At the DFT (PBEsol) level, GaAl4N5 (space group I4/m) (+1% uniaxial strain along [001]) (remark: without LO-TO splitting) shows a highest Γ-point phonon frequency of 690 1/cm. According to r2SCAN + spin-orbit coupling, Ni2PdPt8 (space group C2/m) has a dimensionless magnetic hardness (κ) of 3.58, a theoretical maximum energy product of 21 kJ/m³ and a total spin magnetisation (μ₀M_spin) of 0.32 T. According to r2SCAN meta-GGA, Ag2PbInF8 (space group P-1) has a number of 5s electrons per indium atom in filled states of 0.5, a VBM-referenced center of mass of the occupied In 5s partial DOS of -6.03 eV, a number of 5p electrons per indium atom in filled states of 0.5, a VBM-referenced center of mass of the occupied In 5p partial DOS of -4.58 eV, a number of 2p electrons per fluorine atom in filled states of 5.6 and a VBM-referenced center of mass of the occupied F 2p partial DOS of -3.60 eV. According to DFT (PBEsol), PdGeSi (space group I4mm) has an average DOS within approximately ±0.2 eV of the Fermi level of 0.467 states/eV per atom and a mean magnitude of the group velocity on the Fermi surface of 8.255 10⁵ m/s.